Simulation summary

When WRuSiGe3 (Cm) is calculated with PBEsol+DMFT, the coefficient of the T-linear term in the electronic heat capacity is 5.862 mJ/(mol K²). When NiSi2P3 (Imm2) is calculated with PBEsol+DMFT, the coefficient of the T-linear term in the electronic heat capacity is 3.864 mJ/(mol K²). When cubic perovskite BaNbO3 (Pm-3m) (+2% biaxial strain in the (110) plane, other dimensions held) is calculated with PBEsol+DMFT, the coefficient of the T-linear term in the electronic heat capacity is 4.960 mJ/(mol K²). We ran PBEsol+DMFT on Nb2Co (P-3m1) and found that its coefficient of the T-linear term in the electronic heat capacity is 20.535 mJ/(mol K²).